We ran r²SCAN+rVV10 on spinel NiCr2O4 [No. 227] and found that its volume of the conventional unit cell is 563.4 Å³ and its number of atoms in the cell is 56.
We ran PBEsol+D3(BJ) on SbF3 [No. 63] and found that its volume of the conventional unit cell is 215.9 Å³, its number of formula units Z is 4 and its volume per atom is 13.49 Å³.